Simulation summary

r2SCAN+rVV10 gives monoclinic Ba6Te5Se in C2/m a unit cell volume of 1007 Å³ and a number of formula units Z of 2.

optB88-vdW gives orthorhombic tin monoxide in Pmn2_1 (remark: doubtful: it relaxed to a cell whose proportions differ from the given one's by over 8%) a unit-cell volume of 76.43 Å³ and a number of formula units Z of 2.